{"formula": "Cd2SeTe2Zn", "sg": "Cmc21, #36", "xc": "r²SCAN+rVV10", "per-axis rms displacement of Cd atoms from equilibrium at 298 K [angstrom]": 0.147, "per-axis rms displacement of Zn atoms from equilibrium at 298 K [angstrom]": 0.132, "per-axis rms displacement of Te atoms from equilibrium at 298 K [angstrom]": 0.124, "per-axis rms displacement of Se atoms from equilibrium at 298 K [angstrom]": 0.117}
{"formula": "AlCuHg2S4", "sg": "I-4, #82", "xc": "DFT (r2SCAN)", "per-axis rms displacement of Cu atoms from equilibrium at 298 K [angstrom]": 0.133, "per-axis rms displacement of Hg atoms from equilibrium at 298 K [angstrom]": 0.156, "per-axis rms displacement of Al atoms from equilibrium at 298 K [angstrom]": 0.098, "per-axis rms displacement of S atoms from equilibrium at 298 K [angstrom]": 0.108}
{"formula": "C2CaNiO6", "sg": "R-3, #148", "xc": "r²SCAN+U", "per-axis rms displacement of Ca atoms from equilibrium at 298 K [angstrom]": 0.087, "per-axis rms displacement of Ni atoms from equilibrium at 298 K [angstrom]": 0.076, "per-axis rms displacement of C atoms from equilibrium at 298 K [angstrom]": 0.079, "per-axis rms displacement of O atoms from equilibrium at 298 K [angstrom]": 0.096}
{"formula": "AlAsO6V", "sg": "P42nm, #102", "xc": "r²SCAN+U", "per-axis rms displacement of Al atoms from equilibrium at 298 K [angstrom]": 0.056, "per-axis rms displacement of V atoms from equilibrium at 298 K [angstrom]": 0.052, "per-axis rms displacement of As atoms from equilibrium at 298 K [angstrom]": 0.048, "per-axis rms displacement of O atoms from equilibrium at 298 K [angstrom]": 0.061}
{"formula": "CdCuF4", "sg": "I4/mcm, #140", "xc": "DFT (r2SCAN)", "per-axis rms displacement of Cu atoms from equilibrium at 298 K [angstrom]": 0.091, "per-axis rms displacement of Cd atoms from equilibrium at 298 K [angstrom]": 0.084, "per-axis rms displacement of F atoms from equilibrium at 298 K [angstrom]": 0.111}
{"formula": "Bi2O2Se3Sr2", "sg": "C2/m, #12", "xc": "DFT (r2SCAN)", "per-axis rms displacement of Sr atoms from equilibrium at 298 K [angstrom]": 0.110, "per-axis rms displacement of Bi atoms from equilibrium at 298 K [angstrom]": 0.107, "per-axis rms displacement of O atoms from equilibrium at 298 K [angstrom]": 0.108, "per-axis rms displacement of Se atoms from equilibrium at 298 K [angstrom]": 0.124}
{"formula": "Ge4Hf5", "sg": "Pnma, #62", "xc": "DFT (r2SCAN)", "per-axis rms displacement of Hf atoms from equilibrium at 298 K [angstrom]": 0.066, "per-axis rms displacement of Ge atoms from equilibrium at 298 K [angstrom]": 0.070}
{"formula": "Rb3AsO4", "sg": "Pnma", "xc": "DFT (r2SCAN)", "per-axis rms displacement of Rb atoms from equilibrium at 298 K [angstrom]": 0.141, "per-axis rms displacement of As atoms from equilibrium at 298 K [angstrom]": 0.102, "per-axis rms displacement of O atoms from equilibrium at 298 K [angstrom]": 0.156}
{"formula": "γ2-Al8Mn5", "xc": "DFT (r2SCAN)", "per-axis rms displacement of Mn atoms from equilibrium at 298 K [angstrom]": 0.076, "per-axis rms displacement of Al atoms from equilibrium at 298 K [angstrom]": 0.088}
{"formula": "As2EuFe2", "sg": "I4/mmm, #139", "xc": "DFT (r2SCAN)", "per-axis rms displacement of Eu atoms from equilibrium at 298 K [angstrom]": 0.109, "per-axis rms displacement of Fe atoms from equilibrium at 298 K [angstrom]": 0.097, "per-axis rms displacement of As atoms from equilibrium at 298 K [angstrom]": 0.096}
{"formula": "AsLi2Ni3O8", "sg": "R-3, #148", "xc": "r²SCAN+U", "per-axis rms displacement of Li atoms from equilibrium at 298 K [angstrom]": 0.098, "per-axis rms displacement of Ni atoms from equilibrium at 298 K [angstrom]": 0.058, "per-axis rms displacement of As atoms from equilibrium at 298 K [angstrom]": 0.056, "per-axis rms displacement of O atoms from equilibrium at 298 K [angstrom]": 0.069}
{"formula": "BiMgSbSr2", "sg": "Cmc21, #36", "xc": "r²SCAN+rVV10", "per-axis rms displacement of Sr atoms from equilibrium at 298 K [angstrom]": 0.130, "per-axis rms displacement of Mg atoms from equilibrium at 298 K [angstrom]": 0.121, "per-axis rms displacement of Bi atoms from equilibrium at 298 K [angstrom]": 0.128, "per-axis rms displacement of Sb atoms from equilibrium at 298 K [angstrom]": 0.103}
{"formula": "perovskite CeO3Sr", "xc": "DFT (r2SCAN)", "per-axis rms displacement of Sr atoms from equilibrium at 298 K [angstrom]": 0.094, "per-axis rms displacement of Ce atoms from equilibrium at 298 K [angstrom]": 0.065, "per-axis rms displacement of O atoms from equilibrium at 298 K [angstrom]": 0.107}
{"formula": "half-Heusler PtSnZr", "xc": "DFT (r2SCAN)", "per-axis rms displacement of Zr atoms from equilibrium at 298 K [angstrom]": 0.062, "per-axis rms displacement of Pt atoms from equilibrium at 298 K [angstrom]": 0.064, "per-axis rms displacement of Sn atoms from equilibrium at 298 K [angstrom]": 0.066}
{"formula": "Mg2Si", "sg": "Pnma", "xc": "DFT (r2SCAN)", "per-axis rms displacement of Mg atoms from equilibrium at 298 K [angstrom]": 0.115, "per-axis rms displacement of Si atoms from equilibrium at 298 K [angstrom]": 0.100}
{"formula": "Al2MgS4", "sg": "R-3m, #166", "xc": "r²SCAN+rVV10", "per-axis rms displacement of Mg atoms from equilibrium at 298 K [angstrom]": 0.107, "per-axis rms displacement of Al atoms from equilibrium at 298 K [angstrom]": 0.093, "per-axis rms displacement of S atoms from equilibrium at 298 K [angstrom]": 0.095}